Calculated properties

r2SCAN+rVV10 gives Ba4Sn2Bi5 [P2/m] an elastic constant (C44) of 21.1 GPa, an elastic constant (C55) of 12.1 GPa, an elastic constant (C66) of 20.1 GPa, an elastic constant (C15) of -3.7 GPa, an elastic constant (C25) of 3.7 GPa and an elastic constant (C35) of -2.9 GPa.

r2SCAN meta-GGA gives W2Mo13 [P-1, no. 2] a states at the Fermi level of 0.52 per eV per atom.

DFT (PBEsol) predicts that Cd2SnS3 [Immm, no. 71] (remark: without LO-TO splitting) has a top optical phonon of 227 cm⁻¹.

r2SCAN+rVV10 gives Ba3Rh2Bi4 [C2/m, no. 12] a states at the Fermi level of 0.45 per eV per atom.

r2SCAN+rVV10 predicts that LiTl2AgTe4 [I-4, no. 82] has a volume of 34.1 Å³ per atom.

DFT (PBEsol) gives InGeTe2 [R-3m, no. 166] ((0001)-plane biaxial strain: +3%, cell clamped out of plane) a mean distance to the nearest neighbour of 3.047 Å, a shortest distance from Te to its first shell of neighbours of 3.017 Å and a longest distance from Te to its first shell of neighbours of 3.135 Å.

r2SCAN meta-GGA predicts that a U2PdGa3(21-30) slab [P63/mmc, no. 194] has a work function of 3.60 eV.

r2SCAN meta-GGA predicts that LiBaB3S6 [Cc, no. 9] has a mean Bader charge (Li) of 0.90 e, a mean Bader charge (Ba) of 1.55 e, a mean Bader charge (B) of 1.78 e and a mean Bader charge (S) of -1.30 e.

r2SCAN meta-GGA predicts that the Mo 3d core level of ZrMo2O8 [Pmn21] (reference: molybdenum, in space group 229) has a binding energy from the valence band top of 229.66 eV, a binding energy shift of 1.76 eV, an initial state part of the shift of -0.37 eV and a screening part of the shift of 2.12 eV.

r2SCAN+rVV10 predicts that LiTl3Sb2Se6 [C2/m] has an absorption of a small sphere in water (400 to 700 nm) of 10 μm²/μm³ and an absorption of a small sphere in water (700 to 1350 nm) of 5.9 μm²/μm³.

r2SCAN with HSE06 band edges predicts that a substitutional vanadium impurity at the tantalum site in Sr2TaN3 [C2/c, no. 15] (remark: further charges may be stable) has an emission width at 300 K (hole capture at charge -1) of 0.52 eV.

DFT-LDA predicts that HgSe [P3221] has a mean electron mass of 0.85 electron masses. As measured, HgSe (F-43m) has an electron mass of 0.03 m_e (density-of-states).